| compound | symmetry | functional | result |
|---|---|---|---|
| SnZnSe2 | P-6m2 | rVV10 | volume of the unit cell (Z = 2) 249.1 Å³; volume per atom 31.14 Å³ |
| CaMgS₂O₈ | R-3 | r2SCAN+D3(BJ) | unit-cell volume (hexagonal axes) 392.8 Å³; number of formula units Z 3 |
| Lu2Hf3Si4 | Pnma | DFT (r2SCAN) | unit cell volume 681.5 Å³; number of atoms in the cell 36 |
| titanium | Fm-3m | DFT-PBEsol | unit cell volume 66.37 Å³; number of atoms in the cell 4 |
| KLi6AsSe2 | P4/nmm | DFT (r2SCAN) | volume of the conventional unit cell (20 atoms) 367.4 Å³ |
| CdInAsS | R3m | hybrid DFT (HSE06) | unit cell volume (hexagonal axes, Z = 3) 324.6 Å³ |
| CrPd₂Cu | Fmmm | MACE-MPA-0 (machine-learned potential) | cell volume V 230.6 Å³; number of formula units Z 4 |
| V64NiAl31C32 | P-6m2 | DFT-PBEsol | volume of the unit cell 1492 Å³; number of atoms in the cell 128; volume per atom 11.66 Å³ |